When CdIn4P4Se (R3m) is calculated with GGA-PBEsol, the volume of the unit cell (hexagonal axes) is 776.9 Å³, the number of atoms in the cell is 30 and the volume per atom is 25.90 Å³.
When Rb<sub>3</sub>AuGe<sub>4</sub> (Pmmn) is calculated with DFT-LDA, the volume of the unit cell is 488.9 Å³, the number of formula units Z is 2 and the volume per atom is 30.56 Å³.
We ran MACE-MPA-0 (machine-learned potential) on CdInGaO<sub>4</sub> (Imma) and found that its volume of the unit cell (28 atoms) is 367.6 Å³ and its volume per atom is 13.13 Å³.
When In<sub>3</sub>Ga<sub>2</sub>P<sub>2</sub>Sb<sub>3</sub> (R3m) is calculated with DFT-LDA, the volume of the unit cell (hexagonal axes) is 835.7 Å³ and the number of atoms in the cell is 30.